Calculated properties

* NaCl-type ScS: optB88-vdW volume of the conventional unit cell (Z = 4) 142.4 Å³